DFT results

Calculations on monoclinic Ba$_{5}$Sb$_{2}$O$_{9}$(O$_{2}$) (C2/c, monoclinic) with r2SCAN meta-GGA yield an energy above hull of 0.0 meV/atom, a cohesive energy of 5.02 eV/atom, a density of 6.26 g/cm³ and a formation energy with spin-orbit coupling of -2.435 eV/atom. Calculations on Cs3Rh2F9 (P63/mmc) with r2SCAN meta-GGA yield an energy above hull of 12 meV/atom, a cohesive energy of 3.88 eV/atom and a density of 4.65 g/cm³. Calculations on orthorhombic Ca$_{2}$Ta$_{2}$O$_{7}$ (calcium pyrotantalate) (Cmcm, orthorhombic) with r2SCAN meta-GGA yield an energy above hull of 36 meV/atom, a cohesive energy of 6.92 eV/atom, a density of 6.26 g/cm³ and a formation energy with spin-orbit coupling of -3.289 eV/atom. Calculations on Gd3ZnAlS7 (P6_3) with r2SCAN meta-GGA yield an energy above hull of 41 meV/atom, a cohesive energy of 5.03 eV/atom and a density of 5.09 g/cm³. Calculations on rhombohedral RbLaCo$_{2}$Cl$_{8}$ (R$\bar{3}$, rhombohedral) with r2SCAN+U+rVV10 yield an energy above hull of 94 meV/atom and a density of 3.15 g/cm³. With r2SCAN+rVV10, we obtain for LiPbBiBr6 (P-31c) an energy above hull of 19 meV/atom, a cohesive energy of 2.88 eV/atom, a density of 5.27 g/cm³ and a formation energy with spin-orbit coupling of -1.006 eV/atom. With r2SCAN meta-GGA, we obtain for triclinic YBi$_{15}$Ti$_{12}$O$_{48}$ (P1, triclinic) an energy above hull of 0.0 meV/atom, a cohesive energy of 5.42 eV/atom, a density of 7.77 g/cm³ and a formation energy with spin-orbit coupling of -2.283 eV/atom. Calculations on rhombohedral RaGa$_{2}$Br$_{6}$ (R3, rhombohedral) with r2SCAN+rVV10 yield an energy above hull of 35 meV/atom, a cohesive energy of 3.21 eV/atom, a density of 4.32 g/cm³ and a formation energy with spin-orbit coupling of -1.357 eV/atom.